Computed values

BiVSbO₆ [C2/c, No. 15]
functional: r2SCAN+U
⟨V_Bader⟩(Bi): 17.9 Å³
⟨V_Bader⟩(V): 6.9 Å³
⟨V_Bader⟩(Sb): 9.0 Å³
⟨V_Bader⟩(O): 13.7 Å³

YFeCoGe2 [I-4m2]
functional: r2SCAN
⟨V_Bader⟩(Y): 15.2 Å³
⟨V_Bader⟩(Fe): 13.3 Å³
⟨V_Bader⟩(Co): 14.1 Å³
⟨V_Bader⟩(Ge): 19.7 Å³

NaMnInF₆ [P4₂nm, No. 102]
functional: r2SCAN+U
⟨V_Bader⟩(Na): 7.9 Å³
⟨V_Bader⟩(Mn): 10.2 Å³
⟨V_Bader⟩(In): 11.3 Å³
⟨V_Bader⟩(F): 15.8 Å³

GdCu4Ag [F-43m]
functional: r2SCAN
⟨V_Bader⟩(Gd): 16.0 Å³
⟨V_Bader⟩(Cu): 13.8 Å³
⟨V_Bader⟩(Ag): 19.0 Å³

Ga₂GeTe [I4̄2d, No. 122]
functional: r2SCAN+rVV10
⟨V_Bader⟩(Ga): 19.7 Å³
⟨V_Bader⟩(Ge): 26.6 Å³
⟨V_Bader⟩(Te): 38.6 Å³

Ba4Cu2O7 [P21/c]
functional: r2SCAN
⟨V_Bader⟩(Ba): 23.3 Å³
⟨V_Bader⟩(Cu): 9.9 Å³
⟨V_Bader⟩(O): 13.6 Å³

PuAl₂Si₂ [Imma, No. 74]
functional: r2SCAN
⟨V_Bader⟩(Pu): 20.4 Å³
⟨V_Bader⟩(Al): 13.7 Å³
⟨V_Bader⟩(Si): 18.5 Å³

Sc₂HfGa₆ [P6/mmm, No. 191]
functional: r2SCAN
⟨V_Bader⟩(Sc): 11.9 Å³
⟨V_Bader⟩(Hf): 15.8 Å³
⟨V_Bader⟩(Ga): 19.3 Å³

Ni₅Cu₂Al [I4/mmm, No. 139]
functional: r2SCAN
⟨V_Bader⟩(Ni): 12.2 Å³
⟨V_Bader⟩(Cu): 10.9 Å³
⟨V_Bader⟩(Al): 4.9 Å³

Hf₄CoAg [P4/mmm, No. 123]
functional: r2SCAN
⟨V_Bader⟩(Hf): 18.4 Å³
⟨V_Bader⟩(Co): 18.4 Å³
⟨V_Bader⟩(Ag): 23.0 Å³

HgGa2Cl8 [C2/m]
functional: r2SCAN+rVV10
⟨V_Bader⟩(Hg): 20.1 Å³
⟨V_Bader⟩(Ga): 10.9 Å³
⟨V_Bader⟩(Cl): 31.4 Å³

RbNbS₆ [Cc, No. 9]
functional: r2SCAN+rVV10
⟨V_Bader⟩(Rb): 27.5 Å³
⟨V_Bader⟩(Nb): 11.5 Å³
⟨V_Bader⟩(S): 26.3 Å³

CrRh6Al5 [Immm]
functional: r2SCAN
⟨V_Bader⟩(Cr): 9.8 Å³
⟨V_Bader⟩(Rh): 20.7 Å³
⟨V_Bader⟩(Al): 5.2 Å³

La₆As₅ [C2/m, No. 12]
functional: r2SCAN+rVV10
⟨V_Bader⟩(La): 26.8 Å³
⟨V_Bader⟩(As): 36.1 Å³

GdSI [Pmmn, No. 59]
functional: r2SCAN+rVV10
⟨V_Bader⟩(Gd): 17.3 Å³
⟨V_Bader⟩(S): 32.8 Å³
⟨V_Bader⟩(I): 53.8 Å³

La₂Rh₄Ge₃As [P4̄m2, No. 115]
functional: r2SCAN
⟨V_Bader⟩(La): 20.7 Å³
⟨V_Bader⟩(Rh): 19.5 Å³
⟨V_Bader⟩(Ge): 16.4 Å³
⟨V_Bader⟩(As): 17.4 Å³

YZr₂As₃ [Immm, No. 71]
functional: r2SCAN
⟨V_Bader⟩(Y): 14.8 Å³
⟨V_Bader⟩(Zr): 14.9 Å³
⟨V_Bader⟩(As): 28.2 Å³

NdAsS [Pnma, No. 62]
functional: r2SCAN
⟨V_Bader⟩(Nd): 18.4 Å³
⟨V_Bader⟩(As): 23.9 Å³
⟨V_Bader⟩(S): 25.9 Å³

La8RhIr3Au4 [R-3m]
functional: r2SCAN
⟨V_Bader⟩(La): 22.7 Å³
⟨V_Bader⟩(Rh): 30.2 Å³
⟨V_Bader⟩(Ir): 31.9 Å³
⟨V_Bader⟩(Au): 34.8 Å³

Y4SnTe3 [Cmmm]
functional: r2SCAN+rVV10
⟨V_Bader⟩(Y): 17.3 Å³
⟨V_Bader⟩(Sn): 41.9 Å³
⟨V_Bader⟩(Te): 41.3 Å³

ordered K₂NaSb₀.₅As₀.₅ [P6̄m2, No. 187]
functional: r2SCAN+rVV10
⟨V_Bader⟩(K): 25.5 Å³
⟨V_Bader⟩(Na): 13.9 Å³
⟨V_Bader⟩(Sb): 76.2 Å³
⟨V_Bader⟩(As): 68.2 Å³

Sr2LaZn9 [R-3m]
functional: r2SCAN
⟨V_Bader⟩(Sr): 19.0 Å³
⟨V_Bader⟩(La): 24.0 Å³
⟨V_Bader⟩(Zn): 19.7 Å³

Ca2LaRhPt2Pb3 [Amm2]
functional: r2SCAN
⟨V_Bader⟩(Ca): 13.7 Å³
⟨V_Bader⟩(La): 21.1 Å³
⟨V_Bader⟩(Rh): 21.9 Å³
⟨V_Bader⟩(Pt): 29.9 Å³
⟨V_Bader⟩(Pb): 27.2 Å³

Sr₂AgZn [P2₁/m, No. 11]
functional: r2SCAN
⟨V_Bader⟩(Sr): 24.4 Å³
⟨V_Bader⟩(Ag): 40.8 Å³
⟨V_Bader⟩(Zn): 36.9 Å³